Within r2SCAN, Mg₈Co₃Cu₅Sb₈ in R3m is found to have a cell volume V (hexagonal axes, Z = 3) of 1387 Å³. Within PBEsol, Sc₃AlInN₅ in Cm is found to have a unit-cell volume of 218.8 Å³ and a number of formula units Z of 2. Within r2SCAN+rVV10, C₅H₄BaN₂O₅ in P1̄ is found to have a conventional cell volume (Z = 4) of 720.1 Å³. AuGaTe₂ in Ibam was studied in r2SCAN, where its unit cell volume (16 atoms) equals 488.2 Å³.